DFT results

[r2SCAN+rVV10 shifted to the HSE06 gap] Ag1 Hf1 In1 Te3 [P2_1/m]: refractive index at long wavelengths = 3.84, electronic permittivity = 14.8, refractive index at 589 nm = 4.78, birefringence at long wavelengths = 0.505, birefringence at 589 nm = 1.240, onset of direct absorption at 1 per μm = 0.65 eV
[r2SCAN+rVV10 shifted to the HSE06 gap] cubic antiperovskite Rb3OBr: refractive index at long wavelengths = 1.67, electronic permittivity = 2.78, refractive index at 589 nm = 1.68, onset of direct absorption at 1 per μm = 1.64 eV, theoretical onset above band gap = 0.03 eV, onset of direct absorption at 10 per μm = 5.59 eV
[r2SCAN+rVV10 shifted to the HSE06 gap] Ce3 K4 S8 Sc1 [R-3m]: refractive index at long wavelengths = 2.04, electronic permittivity = 4.15, refractive index at 589 nm = 2.10, birefringence at long wavelengths = 0.113, birefringence at 589 nm = 0.138, onset of direct absorption at 1 per μm = 2.86 eV
[r2SCAN+rVV10 shifted to the HSE06 gap] As2 Mg1 Sr2 [Ibam]: refractive index at long wavelengths = 2.73, electronic permittivity = 7.46, refractive index at 589 nm = 3.18, birefringence at long wavelengths = 0.070, birefringence at 589 nm = 0.205, onset of direct absorption at 1 per μm = 1.97 eV
[r2SCAN+rVV10 shifted to the HSE06 gap] C14H18N6 [P-1]: refractive index at long wavelengths = 1.74, electronic permittivity = 3.03, refractive index at 589 nm = 1.77, birefringence at long wavelengths = 0.332, birefringence at 589 nm = 0.364, Abbe number = 42
[r2SCAN+U+rVV10 shifted to the HSE06 gap] Au1 Br6 K2 Mn1 [I4/m]: refractive index at long wavelengths = 2.31, electronic permittivity = 5.32, refractive index at 589 nm = 2.40, birefringence at long wavelengths = 0.434, birefringence at 589 nm = 0.765, onset of direct absorption at 1 per μm = 1.11 eV
[r2SCAN shifted to the HSE06 gap] Ge1 Ir1 Li4 O6 [C2]: refractive index at long wavelengths = 2.28, electronic permittivity = 5.18, refractive index at 589 nm = 2.11, birefringence at long wavelengths = 0.533, birefringence at 589 nm = 1.407, onset of direct absorption at 1 per μm = 1.61 eV
[r2SCAN+rVV10 shifted to the HSE06 gap] C13H15BrNO5Re [P-1]: refractive index at long wavelengths = 1.81, electronic permittivity = 3.28, refractive index at 589 nm = 1.87, birefringence at long wavelengths = 0.105, birefringence at 589 nm = 0.119, Abbe number = 20